At the r²SCAN level, monoclinic Cu₅Sn (C2, No. 5) shows a plasma energy ħω_p of 6.78 eV, an rms electron group velocity at E_F of 8.99 ×10⁵ m/s, a ρ_0 × λ of 10.1 ×10⁻¹⁶ Ω m², a minimum plasma energy ħω_p of 6.56 eV, a highest plasma frequency ω_p in any direction of 6.98 eV and a ρλ product along the best axis of 9.27 ×10⁻¹⁶ Ω m².

According to r²SCAN+rVV10, SrIn2As (Amm2) has a plasma energy ħω_p of 4.36 eV, an rms electron group velocity at E_F of 8.04 ×10⁵ m/s, a ρ_0 × λ of 21.6 ×10⁻¹⁶ Ω m², a minimum plasma energy ħω_p of 3.29 eV, a highest plasma frequency ω_p in any direction of 5.22 eV and a ρλ product along the best axis of 16.1 ×10⁻¹⁶ Ω m².

At the r²SCAN level, tetragonal Y₂Pd₃AuGa₄ (P-4m2, No. 115) shows a plasma energy ħω_p of 5.16 eV, an rms electron group velocity at E_F of 5.88 ×10⁵ m/s, a ρ_0 × λ of 11.4 ×10⁻¹⁶ Ω m², a minimum plasma energy ħω_p of 3.92 eV, a highest plasma frequency ω_p in any direction of 5.68 eV and a ρλ product along the best axis of 9.42 ×10⁻¹⁶ Ω m².

According to r²SCAN, tetragonal VNiPd₁₄ (P4/mmm, No. 123) has a plasma energy ħω_p of 4.27 eV, an rms electron group velocity at E_F of 3.05 ×10⁵ m/s, a minimum plasma energy ħω_p of 3.78 eV and a highest plasma frequency ω_p in any direction of 4.49 eV.

According to r²SCAN, tetragonal La₄NiB₁₄ (P4/mnc, No. 128) has a plasma energy ħω_p of 2.05 eV, an rms electron group velocity at E_F of 3.50 ×10⁵ m/s, a ρ_0 × λ of 43.9 ×10⁻¹⁶ Ω m², a minimum plasma energy ħω_p of 1.87 eV, a highest plasma frequency ω_p in any direction of 2.38 eV and a ρλ product along the best axis of 34.3 ×10⁻¹⁶ Ω m².

According to r²SCAN, tetragonal MnRhGa₂ (P4/mmm, No. 123) has a plasma energy ħω_p of 4.05 eV, an rms electron group velocity at E_F of 4.39 ×10⁵ m/s, a ρ_0 × λ of 14.5 ×10⁻¹⁶ Ω m², a minimum plasma energy ħω_p of 3.67 eV, a highest plasma frequency ω_p in any direction of 4.73 eV and a ρλ product along the best axis of 10.4 ×10⁻¹⁶ Ω m².

According to r²SCAN, Pt3Si (I4/mcm) has a plasma energy ħω_p of 2.56 eV, an rms electron group velocity at E_F of 4.44 ×10⁵ m/s, a ρ_0 × λ of 35.2 ×10⁻¹⁶ Ω m², a minimum plasma energy ħω_p of 2.25 eV, a highest plasma frequency ω_p in any direction of 2.70 eV and a ρλ product along the best axis of 32.0 ×10⁻¹⁶ Ω m².

According to r²SCAN, Hf5Fe4Ir (P4/mmm) has a plasma energy ħω_p of 3.26 eV, an rms electron group velocity at E_F of 4.32 ×10⁵ m/s, a ρ_0 × λ of 21.7 ×10⁻¹⁶ Ω m², a minimum plasma energy ħω_p of 3.07 eV, a highest plasma frequency ω_p in any direction of 3.62 eV and a ρλ product along the best axis of 19.5 ×10⁻¹⁶ Ω m².

At the r²SCAN level, cubic AgNi₅Te₈ (F-43m, No. 216) shows a plasma energy ħω_p of 3.37 eV, an rms electron group velocity at E_F of 3.99 ×10⁵ m/s and a ρ_0 × λ of 19.6 ×10⁻¹⁶ Ω m².

At the r²SCAN level, cubic Ni₆AuZnN₂ (Fm-3m, No. 225) shows a plasma energy ħω_p of 3.74 eV, an rms electron group velocity at E_F of 2.55 ×10⁵ m/s, a ρ_0 × λ of 10.2 ×10⁻¹⁶ Ω m² and a spin polarization of the current of -6 %.

At the r²SCAN level, tetragonal LaY₂Ni (P4/mmm, No. 123) shows a plasma energy ħω_p of 4.03 eV, an rms electron group velocity at E_F of 3.84 ×10⁵ m/s, a ρ_0 × λ of 12.3 ×10⁻¹⁶ Ω m², a minimum plasma energy ħω_p of 3.31 eV, a highest plasma frequency ω_p in any direction of 4.35 eV and a ρλ product along the best axis of 10.8 ×10⁻¹⁶ Ω m².

At the r²SCAN level, Pd2AuBi2 (Immm) shows a plasma energy ħω_p of 4.89 eV, an rms electron group velocity at E_F of 7.00 ×10⁵ m/s, a ρ_0 × λ of 15.5 ×10⁻¹⁶ Ω m², a minimum plasma energy ħω_p of 3.98 eV, a highest plasma frequency ω_p in any direction of 5.58 eV and a ρλ product along the best axis of 12.8 ×10⁻¹⁶ Ω m².